Calculated properties

Within r2SCAN, hexagonal Ga6Ni4Sr in P-6m2 is found to have a mean atomic volume of 15 A^3/atom.
Within r2SCAN, rhombohedral Al2Cd2Hf8N5 in R3m is found to have a mean atomic volume of 15 A^3/atom.